DFT results

With r²SCAN, we obtain for ScPdCu2Ni2 (space group Imm2) an average bond length from Cu to its 6 closest atoms of 2.395 angstrom.